According to DFT-r2SCAN, strontium metaniobate (SrNb2O6) [No. 162] ((0001) in-plane biaxial strain of -2.4%) has a direction-averaged in-plane stress σip (positive for tension) of -7.774 GPa.
At the DFT-r2SCAN level, CuZnHgBTe4 [No. 82] shows a calculated min. direct gap of 0.563 eV.
At the DFT-r2SCAN level, CoSnAs [No. 31] shows a largest local spin moment inside an integration sphere of 0.68 Bohr magnetons, an average spin splitting in the highest 1 eV of occupied states of 0.038 eV and an avg. spin splitting (CBM to CBM + 1 eV) of 0.044 eV.
According to r²SCAN+rVV10 with HSE06 band edges, I4/mmm Sr2TiO4(001) on P4/nmm SnO(001) has a ΔEv (film relative to the substrate) of -0.577 eV and a ΔEc (film relative to the substrate) of 2.72 eV.
At the r²SCAN+rVV10 level, C18H14BrNO2S [No. 2] shows a hole mass along an axis tilted 19° from [110] of 12 m₀ and a hole mass along an axis tilted 22° from [1−10] of 46 m₀.
At the DFT-HSE06 level, a cadmium-on-gallium substitution complexed with a carbon-on-nitrogen substitution in alpha-gallium(III) nitride shows a total magnetic moment in charge state +2 of 0 Bohr magnetons, a total magnetic moment in charge state -1 of 1 Bohr magnetons and a total magnetic moment in charge state -2 of 0 Bohr magnetons.
At the r²SCAN+rVV10 level, Ca3SnSe4 [No. 123] shows a bulk elastic modulus of 54 GPa.
According to DFT-r2SCAN, ErWO4Br [P-1] has an elastic shear modulus of 27.2 GPa, an elastic modulus of 71.1 GPa, a ν of 0.31, a mass per unit volume of 6.70 g/cm3, a bulk modulus of 60.5 GPa and a universal elastic anisotropy (AU) of 1.2.
At the r²SCAN+rVV10 level, the MoSi2(110)/GaSe monolayer contact shows an unrelaxed work of adhesion of 0.563 J/m^2, a monolayer–substrate separation of 2.94 Å, a WF of the contact of 4.18 eV and a sheet-induced vacuum level shift of -0.239 eV.
According to DFT-HSE06, a hafnium monovacancy complexed with a fluorine-on-oxygen substitution in hafnia (HfO2) [No. 29] (remark: F_O–v_Hf(-5) may not be converged; F_O–v_Hf can rearrange into a lower defect; shallow levels aren't counted) has a minimum stable defect charge q of -5 e.
At the r²SCAN+U level, NaVO(AsO4) [P21/c] shows a magnetization M of 0.00 Bohr magnetons per atom.
At the r²SCAN with HSE06 band edges level, a fluorine-on-oxygen substitution in α-lanthanum metaborate (8f (0.2, 0.42, 0.5)) shows a (1+/1-) defect level above the top of the valence band of 5.01 eV and a (1+/1-) defect level below the bottom of the conduction band of 2.38 eV.